crystal; space group; theory; result
triclinic K2(NO2)(NO3); P1; r2SCAN; "energy above hull 17 meV/atom; cohesive energy 3.84 eV/atom; density 2.06 g/cm³"
triclinic KHgCo2Cl8; P-1; r²SCAN+U+rVV10; "energy above hull 104 meV/atom; density 3.52 g/cm³; formation energy with spin-orbit coupling -1.009 eV/atom"
Zn2(O2)F4; C2/m; r²SCAN+rVV10; "energy above hull 76 meV/atom; cohesive energy 3.48 eV/atom; density 3.90 g/cm³"
orthorhombic NH4W(N2H5)S4; Pnma; r²SCAN+rVV10; "energy above hull 69 meV/atom; cohesive energy 3.68 eV/atom; density 2.85 g/cm³; formation energy with spin-orbit coupling -0.375 eV/atom"
trigonal KCaLaCl6; P-31c; r²SCAN+rVV10; "energy above hull 73 meV/atom; cohesive energy 4.36 eV/atom; density 2.49 g/cm³"
monoclinic RbSbCl2F2; P2/c; r²SCAN+rVV10; "energy above hull 26 meV/atom; cohesive energy 3.48 eV/atom; density 3.63 g/cm³; formation energy with spin-orbit coupling -2.137 eV/atom"
SrLaCuOsO6; P1; r2SCAN; "energy above hull 16 meV/atom; cohesive energy 5.67 eV/atom; density 7.70 g/cm³; formation energy with spin-orbit coupling -2.190 eV/atom"
Na2Ti9O19; C2/m; r2SCAN; "energy above hull 21 meV/atom; cohesive energy 6.46 eV/atom; density 3.72 g/cm³"
RaSn2Cl6; C2/m; r²SCAN+rVV10; "energy above hull 40 meV/atom; cohesive energy 3.59 eV/atom; density 4.13 g/cm³; formation energy with spin-orbit coupling -1.755 eV/atom"
VICl; C2/m; r²SCAN+U+rVV10; "energy above hull 33 meV/atom; density 4.17 g/cm³; formation energy with spin-orbit coupling -1.156 eV/atom"
monoclinic Tl2PaSb2S6; C2/m; r²SCAN+rVV10; "energy above hull 77 meV/atom; cohesive energy 4.00 eV/atom; density 5.77 g/cm³; formation energy with spin-orbit coupling -0.731 eV/atom"
rhombohedral CsK2Mo3F12; R-3m; r²SCAN+U; "energy above hull 43 meV/atom; density 3.57 g/cm³"